Calculated properties

r2SCAN run on Au2LiMg4Pd (space group R-3m) finished: zz component of the Li electric-field-gradient tensor in its principal axis system = 0.01 ×10²¹ V/m², electric field gradient asymmetry η at the palladium nucleus = 0.00
r2SCAN+rVV10 run on AgHg2InTe4 (space group I-42m) finished: zz component of the Te electric-field-gradient tensor in its principal axis system = -18.5 ×10²¹ V/m², electric field gradient asymmetry η at the tellurium nucleus = 0.60
r2SCAN run on AgAuCu (space group C2/m) finished: zz component of the Cu electric-field-gradient tensor in its principal axis system = 0.75 ×10²¹ V/m², electric field gradient asymmetry η at the copper nucleus = 0.48, modulus of the copper nuclear quadrupole coupling e²Qq/h = 3.99 MHz, Cu NQR frequency ν_NQR (highest line) = 2.07 MHz, zz component of the Ag electric-field-gradient tensor in its principal axis system = 1.57 ×10²¹ V/m², electric field gradient asymmetry η at the silver nucleus = 0.48
r2SCAN run on NiCu3 (space group Pnma) finished: zz component of the Ni electric-field-gradient tensor in its principal axis system = -1.37 ×10²¹ V/m², electric field gradient asymmetry η at the nickel nucleus = 0.80, modulus of the nickel nuclear quadrupole coupling e²Qq/h = 5.38 MHz, Ni NQR frequency ν_NQR (highest line) = 2.96 MHz
r2SCAN+U run on Cr2O12S3 (space group R-3) finished: zz component of the S electric-field-gradient tensor in its principal axis system = 1.41 ×10²¹ V/m², electric field gradient asymmetry η at the sulfur nucleus = 0.39, modulus of the sulfur nuclear quadrupole coupling e²Qq/h = 2.36 MHz, S NQR frequency ν_NQR (highest line) = 1.21 MHz
r2SCAN+rVV10 run on As2Hg (space group P-3m1) finished: zz component of the As electric-field-gradient tensor in its principal axis system = -8.05 ×10²¹ V/m², electric field gradient asymmetry η at the arsenic nucleus = 0.00, modulus of the arsenic nuclear quadrupole coupling e²Qq/h = 60.5 MHz, As NQR frequency ν_NQR (highest line) = 30.2 MHz
r2SCAN+rVV10 run on Ni3RhTe8 (space group C2/m) finished: zz component of the Rh electric-field-gradient tensor in its principal axis system = 3.13 ×10²¹ V/m², electric field gradient asymmetry η at the rhodium nucleus = 0.20
r2SCAN+U run on NpO6Sr3 (space group R-3) finished: zz component of the Sr electric-field-gradient tensor in its principal axis system = -3.86 ×10²¹ V/m², electric field gradient asymmetry η at the strontium nucleus = 0.25, modulus of the strontium nuclear quadrupole coupling e²Qq/h = 28.5 MHz, Sr NQR frequency ν_NQR (highest line) = 4.72 MHz
r2SCAN+rVV10 run on RbSrIrCl6 (space group P312) finished: zz component of the Rb electric-field-gradient tensor in its principal axis system = -2.29 ×10²¹ V/m², electric field gradient asymmetry η at the rubidium nucleus = 0.00, modulus of the rubidium nuclear quadrupole coupling e²Qq/h = 7.40 MHz, Rb NQR frequency ν_NQR (highest line) = 3.70 MHz, zz component of the Sr electric-field-gradient tensor in its principal axis system = 4.72 ×10²¹ V/m², electric field gradient asymmetry η at the strontium nucleus = 0.00
r2SCAN run on LaRhSn (space group Pnma) finished: zz component of the Sn electric-field-gradient tensor in its principal axis system = -10.1 ×10²¹ V/m², electric field gradient asymmetry η at the tin nucleus = 0.33
r2SCAN run on AgCu2In3La3 (space group P-62m) finished: zz component of the La electric-field-gradient tensor in its principal axis system = 5.50 ×10²¹ V/m², electric field gradient asymmetry η at the lanthanum nucleus = 0.40, modulus of the lanthanum nuclear quadrupole coupling e²Qq/h = 27.4 MHz, La NQR frequency ν_NQR (highest line) = 5.78 MHz, zz component of the Cu electric-field-gradient tensor in its principal axis system = 5.70 ×10²¹ V/m², electric field gradient asymmetry η at the copper nucleus = 0.00
r2SCAN run on F6InScTl2 (space group R-3) finished: zz component of the In electric-field-gradient tensor in its principal axis system = 2.24 ×10²¹ V/m², electric field gradient asymmetry η at the indium nucleus = 0.00, modulus of the indium nuclear quadrupole coupling e²Qq/h = 41.7 MHz, In NQR frequency ν_NQR (highest line) = 6.95 MHz, zz component of the F electric-field-gradient tensor in its principal axis system = 1.96 ×10²¹ V/m², electric field gradient asymmetry η at the fluorine nucleus = 0.27